| crystal | symmetry | functional | isochoric molar heat capacity at 50 K [J/(mol K)] | isochoric molar heat capacity at 100 K [J/(mol K)] | isochoric molar heat capacity at 200 K [J/(mol K)] | isochoric molar heat capacity at 298 K [J/(mol K)] | isochoric molar heat capacity at 600 K [J/(mol K)] | isochoric molar heat capacity at 1000 K [J/(mol K)] |
|---|---|---|---|---|---|---|---|---|
| Fe1 Ni1 O3 | #146 | r2SCAN+U | 7.0 | 30.5 | 73.0 | 95.0 | 116.0 | 121.5 |